Simulation summary

Formula & Symmetry & Method & Remark & Result \\
\hline
YC$_3$N$_5$ & P1 & r2SCAN+rVV10 & - & theoretical density 2.54 g cm⁻³; energy relative to competing phases 93 meV atom⁻¹; atomisation energy per atom 6.23 eV atom⁻¹; N(E$_F$) 0.00 per eV per atom \\
glassy Hf-La-Ta-O (cation ratio Hf:La:Ta = 62:30:8) & - & r2SCAN+rVV10 & a learned potential made the glass & mass per unit volume 8.23 g cm⁻³ \\
Cs$_2$Hg$_3$Sn$_2$ & I2$_1$3 & DFT-r2SCAN & - & theoretical density 6.11 g cm⁻³; energy relative to competing phases 55 meV atom⁻¹; atomisation energy per atom 1.56 eV atom⁻¹ \\
Cd6ZnS7 & R3m & DFT-HSE06 & - & theoretical density 4.634 g cm⁻³; average nearest-neighbor distance ⟨d$_{NN}$⟩ 2.503 Å; length of lattice vector a 4.112 Å; lattice parameter c 70.81 Å; average distance from the S site to its 4 nearest neighbors 2.522 Å \\